According to G0W0 from r2SCAN, HgZrS₂ [#12] has a lifetime of electrons at 2 eV by G0W0 of 2.89 fs, an inelastic mean free path of electrons at 2 eV by G0W0 of 1.1 nm, an inelastic mean free path of electrons at 5 eV by G0W0 of 1.0 nm, a lifetime of holes at 2 eV by G0W0 of 5.4 fs and an inelastic mean free path of holes at 2 eV by G0W0 of 1.9 nm.

According to DFT-r2SCAN, Zr₂Ta₄In₃C₃ [#15] has a mean Bader basin volume (Zr) of 13.7 Å³, a mean Bader basin volume (Ta) of 15.1 Å³, a mean Bader basin volume (In) of 23.7 Å³ and a mean Bader basin volume (C) of 12.2 Å³.

At the DFT-r2SCAN level, Hf₆NiTe₂ [#189] shows a shear modulus of 70 GPa and a Young's modulus of 178 GPa.

At the DFT-PBEsol level, BaAg2Ga [R-3m] (remark: doubtful) shows a Drude plasma energy (along c) of 2.403 eV.

At the DFT-r2SCAN level, Tm₂Si₂O₇ [#2] shows a hole mass (at 7° from the normal to the ac plane) of 7.3 m_e and a hole mass (at 5° from a) of 26 m_e.

At the r2SCAN+rVV10 shifted to the HSE06 gap level, K₂HoYTe₄ [#10] shows a refractive index at long wavelengths of 2.49, an electronic permittivity of 6.18, a refractive index at 589 nm of 2.77, a birefringence at long wavelengths of 0.165, a birefringence at 589 nm of 0.295 and an onset of direct absorption at 1 per μm of 2.92 eV.

According to DFT-r2SCAN, Na₃BiMg₂O₆ [#12] has a distance to the next valence band of 0.00 eV.

At the MACE-MPA-0 (machine-learned potential) level, Bi₃O₄I [#123] shows a lowest optical phonon at the zone centre (negative if imaginary) of 29.53 cm⁻¹.

According to DFT-r2SCAN, a KBaAsO₄(001) slab [#62] (Ba-terminated, with 2 O beneath) has a tensile surface stress averaged over directions of 0.2 N/m.

At the DFT-r2SCAN level, GeSi₂O₆ [#15] shows a mean Bader charge (Ge) of 2.59 e, a mean Bader charge (Si) of 3.36 e and a mean Bader charge (O) of -1.55 e.

At the DFT-HSE06 level, C₃H₆N₆O [#14] shows a computed least direct gap of 4.39 eV and a computed band gap with spin-orbit coupling of 4.35 eV.

At the RPBE against the same structure relaxed again level, Heusler Pd2ZrAl [Fm-3m] (compare: structure) shows an energy in RPBE above the lower structure in its try's report of 12 meV per atom.

At the DFT-r2SCAN level, WRuNi₂ [#139] shows a resistivity at 300 K of 38 μΩ cm.

According to DFT-HSE06, HgIn₂UI₆ [#1] has a computed least direct gap of 1.67 eV.

According to DFT-PBEsol, La₅NaS₈ [#82] (remark: without LO-TO splitting) has a highest zone-center phonon of 282 cm-1.

At the DFT-r2SCAN level, ZnBeSe₂ [#115] (remark: signs depend on the cell's orientation) shows a second-harmonic coefficient (d31) of -9.47 pm/V.

At the r2SCAN+rVV10 level, SrGa₂Te₄ [#97] shows a mean Bader basin volume (Sr) of 21.3 Å³, a mean Bader basin volume (Ga) of 16.5 Å³ and a mean Bader basin volume (Te) of 42.7 Å³.

According to r2SCAN+rVV10, Rb₆O₂Se [#157] has a nearest neighbours (Rb–O) of 2.74 Å and a nearest neighbours (Rb–Se) of 3.35 Å.

At the r2SCAN+rVV10 with HSE06 band edges level, Co replacing In in Ba₂BiInS₅ [#36] (remark: further charges may be stable) shows an emission width at 300 K (electron capture at charge 0) of 0.39 eV.

At the DFT-r2SCAN level, Sc replacing Ti in a-Ti₃₃.₃₃O₆₆.₆₇ (mean over sites) (remark: the same calculation in HSE06 failed its lab check; a learned potential made the glass) shows a transition level above valence band (0/-1) of 0.49 eV.

At the r2SCAN + SOC level, NdCuW₂O₈ [#2] (remark: The undoped crystal's own electrons and holes change the coefficient by 10 μV/K or more up to 10¹⁸ per cm³ at 900 K, and the second set's often at heavier doping and lower temperature too. Those values hang on the gap, and on giving electrons and holes the same relaxation time. r2SCAN usually makes a gap too narrow. In the DFT code and without spin-orbit coupling, HSE06 gives these bands a gap of 2.52 eV) shows a undoped conductivity over relaxation time (best conducting, 900 K) of 0.0024 ×10¹⁸ per Ω m s, a undoped conductivity over relaxation time (second, 900 K) of 0.0016 ×10¹⁸ per Ω m s and a undoped conductivity over relaxation time (third, 900 K) of 0.00087 ×10¹⁸ per Ω m s.

At the r2SCAN+rVV10 level, CsCoPuSe₃ [#63] shows a formation energy of -1.3 eV/atom.

At the DFT-r2SCAN level, Ta₂Ti₂VN₅ [#187] shows a resistivity from phonons at 300 K (in the basal plane) of 60.26 μΩ cm, a resistivity from phonons at 300 K (along c) of 440.0 μΩ cm, an electron-phonon coupling constant λ of 1.026 and an electrons' mean free path at 300 K of 3.816 nm.

According to r2SCAN+rVV10 with dielectric-dependent hybrid r2SCAN band edges, tetragonal AgAlSe₂(101)/tetragonal AgInS₂(101) (remark: not checked against measurements) has a valence offset (film less substrate) of -0.01 eV and a conduction offset (film less substrate) of 1.01 eV.

According to r2SCAN+U shifted to the HSE06 gap, MnVSbO₆ [#60] has a refractive index at long wavelengths of 2.31, an electronic permittivity of 5.34, a refractive index at 589 nm of 2.51, a birefringence at long wavelengths of 0.220, a birefringence at 589 nm of 0.361 and an onset of direct absorption at 1 per μm of 2.57 eV.

At the r2SCAN+rVV10 with HSE06 band edges level, interstitial Si in Cu₂SiTe₃ [#9] (in the growth that favours it most) shows a formation energy with Fermi level at valence band top (charge +2) of 1.98 eV, a formation energy with Fermi level at valence band top (charge 0) of 2.43 eV and a formation energy with Fermi level at valence band top (charge -2) of 4.06 eV.

According to DFT-PBEsol, kagome FeSn has a current weighted mean free path at 300 K of 5.3 nm and a currents spin polarisation towards the majority of 24 %.

According to r2SCAN+U+rVV10, C₁₀H₂₂MnN₄O₁₆P₄ [#2] has a computed least direct gap of 3.59 eV.

According to DFT-r2SCAN, AlTa(PO₄)₂(SO₄) [#9] has an electron Frohlich coupling of 6.19, a hole Frohlich coupling of 6.92 and a mean longitudinal polar phonon of 83 meV.

According to r2SCAN+rVV10, Rb2NiPt2S4 [Fmmm] has a distance to the next valence band of 0.30 eV.

At the r2SCAN+U level, CaFeInO₄ [#63] shows a largest spin moment within a sphere of 3.76 μB.

At the vdW-DF-cx level, AuGa₂ [#225] shows an elastic constant C33 of 94.4 GPa, an elastic constant C44 of 23.3 GPa and an elastic constant C66 of 23.3 GPa.